| Compound | Method | Complexity factor of the holes in HSE06 | Hole mass in HSE06, in the lightest direction [mₑ] | Hole mass in HSE06, in the heaviest direction [mₑ] | Least vertical distance from the holes' band to the next, near its edge, in HSE06 [eV] | Assured complexity factor of the holes in HSE06 | Assured density-of-states mass of the holes in HSE06 [mₑ] |
|---|---|---|---|---|---|---|---|
| β-silver bismuth diselenide | HSE06 | 11.9 | 0.23 | 0.27 | 0.61 | 11.8 | 1.26 |